Computed values

According to r2SCAN meta-GGA, intermetallic TmRuGa3 [No. 221] has a unit cell volume of 253.8 Å³ and a number of formula units Z of 3.
According to r2SCAN meta-GGA, CoNi3Cu2 [P2/m] has a unit cell volume (Z = 1) of 65.16 Å³.
According to SevenNet-l3i5 (machine-learned potential), In2PF [No. 129] has a unit cell volume of 176.2 Å³, a number of atoms in the cell of 8 and a volume per atom of 22.03 Å³.
According to HISS, intermetallic Ta5W [No. 2] has a unit cell volume (6 atoms) of 106.3 Å³.